Simulation summary

Formula & Symmetry & Theory & Result \\
\hline
ZrNi2As2 & I4/mmm & PET-OMat-S (machine-learned potential) & cell volume 150.6 Å³; number of atoms in the cell 10 \\
Lu5ScAl6O18 & Pmc21 & r2SCAN & unit cell volume 589.2 Å³; number of formula units Z 2 \\